Computed values

Formula & Symmetry & Functional & Result \\
\hline
Al3As2Sb & I-4m2 & DFT (LDA) & unit cell volume (12 atoms) 290.9 Å³; volume per atom 24.24 Å³ \\
ordered CoGe$_{0.25}$Si$_{0.75}$ & P2$_{1}$ & SevenNet-l3i5 (machine-learned potential) & unit cell volume 180.8 Å³; number of atoms in the cell 16 \\
ZnWO$_{4}$ & P2$_{1}$/c & DFT-r2SCAN & conventional cell volume (Z = 2) 133.3 Å³ \\
Al1 Ce1 H8 Li2 & P-1 & DFT-r2SCAN & unit cell volume 111.7 Å³; number of atoms in the cell 12; volume per atom 9.310 Å³ \\
Mg$_{8}$Hf$_{3}$ZrPb$_{4}$ & I4/mmm & HISS & unit cell volume 692.6 Å³; number of formula units Z 2 \\
V2O2ClF & I4/m & r2SCAN+U & volume of the conventional unit cell 680.2 Å³; number of atoms in the cell 48; volume per atom 14.17 Å³ \\
ScIn$_{3}$O$_{6}$ & R3 & WC & volume of the unit cell (hexagonal axes, 30 atoms) 372.8 Å³ \\
CdBeZn2S4 & P3m1 & LC-ωPBE & conventional cell volume 152.7 Å³; number of formula units Z 1 \\
Ti$_{3}$NbAl$_{2}$C$_{2}$ & P3m1 & DFT-r2SCAN & volume of the conventional unit cell 112.1 Å³; number of atoms in the cell 8; volume per atom 14.01 Å³ \\
Na$_{6}$HgSn$_{2}$ & C2/m & DFT-r2SCAN & volume of the conventional unit cell (18 atoms) 516.2 Å³ \\
In$_{2}$GaAlP$_{4}$ & I$\bar{4}$ & MS-B86bl & cell volume 372.0 Å³; number of formula units Z 2 \\
α-CsReO$_{4}$ & - & DFT-r2SCAN & conventional cell volume 515.6 Å³; number of formula units Z 4 \\
NaAg$_{3}$SiSe$_{4}$ & P$\bar{4}$3m & DFT-r2SCAN & volume of the unit cell 270.1 Å³; number of atoms in the cell 9 \\
TaTiRu$_{3}$Co$_{3}$ & P4mm & rSCAN & unit cell volume 103.0 Å³; number of atoms in the cell 8; volume per atom 12.87 Å³ \\
Hf$_{2}$TaNb$_{2}$C$_{5}$ & C2/m & DFT-PBEsol & unit cell volume 228.5 Å³; number of atoms in the cell 20; volume per atom 11.42 Å³ \\
GeSiCSn & Pmm2 & PET-OMat-S (machine-learned potential) & cell volume (Z = 1) 75.29 Å³; volume per atom 18.82 Å³ \\
ScHfCuZn & P4mm & DFT-r2SCAN & unit-cell volume (Z = 1) 69.90 Å³ \\
TaMoCSe$_{2}$ & P3m1 & r2SCAN+rVV10 & conventional cell volume 84.32 Å³; number of formula units Z 1 \\
Fe$_{4}$Co & C2/m & MEAM (force field) & conventional cell volume (Z = 2) 116.1 Å³ \\
CsNbSe$_{3}$ & Cmc2$_{1}$ & r2SCAN+rVV10 & cell volume V 604.4 Å³; number of atoms in the cell 20 \\
LiBS$_{3}$ & Pnma & DFT-r2SCAN & unit cell volume 321.4 Å³; number of atoms in the cell 20 \\
alpha-Li$_{2}$IrO$_{3}$ & C2/m & DFT-PBEsol & unit cell volume 214.3 Å³; number of atoms in the cell 24 \\
LuScRh2Te2 & P-4m2 & SCAN0 & unit-cell volume 124.2 Å³; number of formula units Z 1; volume per atom 20.71 Å³ \\
Ta$_{2}$V$_{3}$Mn & R$\bar{3}$m & HSEsol & unit cell volume (hexagonal axes, Z = 3) 251.6 Å³; volume per atom 13.98 Å³ \\